Simulation summary

r2SCAN meta-GGA predicts that orthorhombic Fe5Si3 (Cmcm) has a cell volume V (32 atoms) of 365.1 Å³. r2SCAN meta-GGA predicts that Cu27Pb2Sn24Sb4 (C2/m) has a unit cell volume (Z = 2) of 2222 Å³ and a volume per atom of 19.49 Å³. r2SCAN meta-GGA predicts that W3GeSi5 (Cm) has a conventional cell volume of 246.5 Å³, a number of formula units Z of 2 and a volume per atom of 13.70 Å³. r2SCAN meta-GGA predicts that Rh2AgIn (P4/mmm) has a unit cell volume (4 atoms) of 64.08 Å³ and a volume per atom of 16.02 Å³. GGA-PBEsol predicts that tetragonal lanthanum oxyfluoride has a volume of the conventional unit cell (6 atoms) of 94.32 Å³ and a volume per atom of 15.72 Å³. SevenNet-0 (machine-learned potential) predicts that monoclinic barium diselenide (BaSe2) (C2/c) (remark: doubtful) has a unit cell volume of 416.2 Å³, a number of atoms in the cell of 12 and a volume per atom of 34.68 Å³. PET-OMat-S (machine-learned potential) predicts that Y3OsZn2 (P4/mmm) has a unit cell volume (6 atoms) of 131.7 Å³ and a volume per atom of 21.95 Å³. revPBE+D3 gives orthorhombic antimony tetroxide (SbO2) (Pna21) a unit cell volume of 314.2 Å³, a number of atoms in the cell of 24 and a volume per atom of 13.09 Å³. r2SCAN meta-GGA gives orthorhombic PdSn2Yb (Cmcm) a volume of the conventional unit cell of 362.1 Å³ and a number of atoms in the cell of 16. optPBE-vdW predicts that trigonal BaBi2LaNi2 (P-3m1) has a cell volume V (Z = 1) of 167.6 Å³. r2SCAN meta-GGA predicts that cubic B6Ni20Sn3 (Fm-3m) has a unit-cell volume of 1184 Å³ and a number of atoms in the cell of 116. r2SCAN meta-GGA gives cubic neptunium antimonide (NpSb) (Fm-3m) a unit cell volume of 247.5 Å³ and a number of formula units Z of 4. r2SCAN meta-GGA gives tetragonal GaYZr (I4/mmm) a cell volume V (Z = 4) of 284.9 Å³ and a volume per atom of 23.74 Å³. r2SCAN meta-GGA gives orthorhombic GeNiZr (Pnma) a conventional cell volume of 186.5 Å³ and a number of formula units Z of 4. PBE+D3(BJ) predicts that WS2 (P63/mmc) has a cell volume (Z = 2) of 104.5 Å³. r2SCAN meta-GGA gives tetragonal AsLa2N (P4/mmm) a unit cell volume of 98.71 Å³, a number of atoms in the cell of 4 and a volume per atom of 24.68 Å³. GGA-PBEsol gives monoclinic AlIn3P2Sb2 (Cm) a unit cell volume of 451.3 Å³ and a number of atoms in the cell of 16. GGA-PBE gives tetragonal CaCdO2 (P4/mmm) a cell volume V (Z = 1) of 55.98 Å³. PET-MAD-S 1.6 (machine-learned potential) gives orthorhombic copper indium telluride (CuInTe2) (Pmn21) a volume of the unit cell (Z = 2) of 242.9 Å³ and a volume per atom of 30.36 Å³. r2SCAN meta-GGA gives trigonal CIn2NSc4 (P-3m1) a unit-cell volume of 142.5 Å³ and a number of formula units Z of 1. r2SCAN+U predicts that triclinic Al6Ni2O11 (P-1) has a cell volume V of 704.5 Å³, a number of atoms in the cell of 76 and a volume per atom of 9.270 Å³. r2SCAN+rVV10 gives trigonal S5Zn3Zr (P3m1) a unit cell volume (72 atoms) of 1477 Å³. LAK predicts that AlB2-type tantalum diboride (P6/mmm) has a unit cell volume (Z = 1) of 27.93 Å³. GGA-PBEsol predicts that rhombohedral CdO5Zn4 (R3m) has a unit-cell volume (hexagonal axes) of 378.8 Å³ and a number of atoms in the cell of 30.